LDA gives MnPdLaGe$_2$ [F222, orthorhombic] (remark: another spin order may be lower) a total magnetic moment of 3.42 μB per formula unit.
r²SCAN gives Al$_3$RuZr$_2$ [P6$_3$/mmc, hexagonal] a magnetic moment per formula unit of 0.51 μB.
PBEsol gives PdMn [R$\bar{3}$m, rhombohedral] (remark: not the ground state) a net magnetic moment per formula unit of 4.16 μB.
r²SCAN gives Pt$_2$La$_6$C [P2$_1$/c, monoclinic] a magnetic moment of 0.47 μB per formula unit.
r²SCAN predicts that Li$_7$CN$_2$ [P4/mmm, tetragonal] has a total magnetic moment of 0.00 μB per formula unit.
r²SCAN predicts that AlNb$_4$C$_3$ MAX phase has a total magnetic moment per formula unit of 0.00 μB.
PBEsol gives Lu2TiCo3 [P2/m] (remark: another spin order may be lower) a net magnetic moment of 0.94 μB/formula unit.
r²SCAN gives Fe5CoNi4 [P4/m] a net magnetic moment per formula unit of 19.00 μB.
r2SCAN+U predicts that V$_5$O$_9$ [P1, triclinic] has a magnetic moment of 7.0 μB/formula unit.
PBE+U gives Mo$_3$Ni$_2$O$_8$ [P6$_3$mc, hexagonal] a magnetic moment of 0.00 μB per formula unit.
optB86b-vdW gives Nb3MoSe8 [Pm] a total magnetic moment of 0.00 μB/formula unit.
r²SCAN gives Al$_{17}$PdCo$_{21}$Te$_2$ [R3m, rhombohedral] (remark: the magnetic order is undecided) a magnetic moment per formula unit of 10.83 μB.
HSE06 gives Sr2VO3 [C2/m] a magnetic moment of 0.00 μB/formula unit.
r²SCAN predicts that Tl3BrCl2 [P-3m1] has a magnetic moment of 0.00 μB per formula unit.
r²SCAN predicts that Y$_7$HoO$_{12}$ [I2$_1$2$_1$2$_1$, orthorhombic] (remark: 4f moments left out) has a net magnetic moment of 0.00 μB/formula unit.
LDA predicts that ZrVI6 [P-31m] (remark: not the ground state) has a total magnetic moment per formula unit of 2.50 μB.